According to hybrid DFT (HSE06), the (010) surface of Sr2VO(AsO4)2 [Cc] (ending in 2 O over Sr and As, from the bulk band edges) has a conduction band minimum below the vacuum level of 3.68 eV.
According to hybrid DFT (HSE06), the (111) surface of BaSrCa2Se4 [P2/m] (ending in BaSrCa2Se4 over BaSrCa2Se4, from the bulk band edges) has a conduction band minimum below the vacuum level of 2.15 eV.
According to r2SCAN+rVV10, the triclinic C₁₀H₈N₁₄Zn(001) surface [P1̄] (H termination above N, from the bulk band edges) has a conduction band minimum below the vacuum level of 2.66 eV.
According to r2SCAN+rVV10, the triclinic Co(C₄H₆N₈)(N₃)₂(001) surface [P1̄] (N termination above H, from the bulk band edges) has a conduction band minimum below the vacuum level of 4.33 eV.
At the hybrid DFT (HSE06) level, the cubic Zn₇CdSe₈(110) surface [F4̄3m] (CdZn₃Se₄ termination above Se, from the bulk band edges) shows a conduction band minimum below the vacuum level of 4.02 eV.
At the BEEF-vdW level, the orthorhombic AlYO₃(001) surface (10.3 Å thin film) shows a conduction band minimum below the vacuum level of 2.82 eV.
According to DFT (r2SCAN), the monoclinic CuLa₄O₇(010) surface [C2/m] (CuLa4O7 termination above CuLa4O7, from the bulk band edges) has a conduction band minimum below the vacuum level of 2.71 eV.
At the DFT (PBEsol) level, the orthorhombic perovskite InBiO₃(010) surface [Pna2₁] (11.3 Å thin film) shows a conduction band minimum below the vacuum level of 3.21 eV.